Simulation summary

We ran PBEsol, quasi-harmonic to first order, at constant pressure on ordered Hf0.5Zr0.5 (#187) and found that its isobaric heat capacity Cp at 300 K (PBEsol) is 25.1 J/(mol K).